Calculated properties

Calculations on hexagonal LaPuH2I4 in P-6m2 with r2SCAN+rVV10 yield a me* in the ab plane of 6.7 m_0.
Calculations on BaSr7Mn2Ti6O24 in Amm2 with r2SCAN+U yield a me*[100] of 0.22 m_0, an effective mass of electrons along the crystallographic b axis of 2.8 m_0 and an electron effective mass along c of 2.8 m_0.
With r²SCAN, we obtain for monoclinic LaAlS3 in P21/c an effective mass of electrons along the crystallographic b axis of 0.52 m_0, an effective electron mass at 8° to the c direction of 0.82 m_0 and a mn* at 8° to the bc-plane normal of 7.8 m_0.
With r²SCAN, we obtain for CsAcO2 in R-3m a me* in the ab plane of 0.51 m_0 and an electron effective mass along c of 0.68 m_0.
With r2SCAN+rVV10, we obtain for KBCl4 in P21/m an effective electron mass at 2° to the [101] direction of 0.61 m_0, an effective mass of electrons along the crystallographic b axis of 0.64 m_0 and an effective mass of electrons in the [10−1] direction of 0.66 m_0.
With r2SCAN+rVV10, we obtain for Cs3Cd2InBr8 in P-3m1 a me* in the ab plane of 0.36 m_0 and an electron effective mass along c of 2.0 m_0.
Calculations on monoclinic Rb6Ta4S25 in C2/c with r2SCAN+rVV10 yield an effective electron mass at 7° to the c direction of 0.75 m_0, a mn* at 7° to the bc-plane normal of 2.4 m_0 and an effective mass of electrons along the crystallographic b axis of 28 m_0.
With r2SCAN+U, we obtain for monoclinic (NH4)2NaVF6 in C2/m an effective mass of electrons along the crystallographic b axis of 12 m_0 and an electron effective mass along c of 18 m_0.
With r2SCAN+rVV10, we obtain for orthorhombic S an effective mass of electrons along the crystallographic b axis of 0.89 m_0, an electron effective mass along c of 2.0 m_0 and a me*[100] of 2.5 m_0.
With r2SCAN+rVV10, we obtain for triclinic C9H16B9NO in P-1 an effective electron mass at 14° to the [1−1−1] direction of 7.7 m_0 and an effective electron mass at 30° to the [111] direction of 17 m_0.
With r2SCAN+rVV10, we obtain for C3H9IN6O in P-1 an effective electron mass at 13° to the [1−10] direction of 3.2 m_0 and an effective electron mass at 10° to the [110] direction of 7.8 m_0.
Calculations on C13H17N3O4 in P-1 with r2SCAN+rVV10 yield a me* at 6° from b of 28 m_0.